Calculated properties

| compound | symmetry | functional | Ti$_{2}$N–V$_{2}$N mixing energy (P42/mnm endmembers as reference) [meV atom⁻¹] |
|---|---|---|---|
| orthorhombic NTiV | Cmmm, orthorhombic | PET-OMAD-S (machine-learned potential) | 9.578 |